Computed values

| crystal | symmetry | theory | result |
|---|---|---|---|
| hafnium gallium silicide (Hf2Ga3Si) | No. 70 | SevenNet-0 (machine-learned potential) | unit-cell volume 838.2 Å³; number of atoms in the cell 48 |
| Rh2FeAl intermetallic | No. 225 | r2SCAN | unit-cell volume 213.1 Å³; number of atoms in the cell 16; volume per atom 13.32 Å³ |
| Sn4Te2S3Se3 | No. 156 | r²SCAN+D3(BJ) | unit-cell volume (12 atoms) 321.7 Å³ |
| tetragonal AgO | - | PET-OMat-S (machine-learned potential) | unit-cell volume 447.6 Å³; number of atoms in the cell 32; volume per atom 13.99 Å³ |